First-principles data

Ti3HgC2 (space group P63/mmc) | r2SCAN | volume of the conventional unit cell (12 atoms): 158.3 Å³
wurtzite InP (space group No. 186) | GFN1-xTB (tight binding) | volume of the conventional unit cell (Z = 2): 106.8 Å³
Tl2SbBi (space group No. 115) | PBEsol | unit cell volume: 154.0 Å³ | number of atoms in the cell: 4
RbKNaP (space group No. 186) | MS-PBEl | volume of the conventional unit cell: 272.4 Å³ | number of atoms in the cell: 8
Hf6Ge2N (space group No. 162) | PET-MAD-S 1.6 (machine-learned potential) | unit cell volume: 176.1 Å³ | number of atoms in the cell: 9 | volume per atom: 19.57 Å³
Th4Ru3 (space group No. 220) | r2SCAN | unit-cell volume (Z = 4): 685.4 Å³ | volume per atom: 24.48 Å³
Ni6As (space group No. 176) | PBE | unit cell volume: 157.5 Å³ | number of formula units Z: 2
CsLiGaF5 (space group No. 15) | r2SCAN+rVV10 | unit cell volume: 470.7 Å³ | number of atoms in the cell: 32